(001) BeGe$_4$Sb$_2$Ti$_3$ surface (P4/nmm), slab: large by r2SCAN → F adsorption energy (r2SCAN) -0.40 eV
(001) AlPd$_2$Te surface (P4/nmm) by r2SCAN → F adsorption energy (r2SCAN) 0.94 eV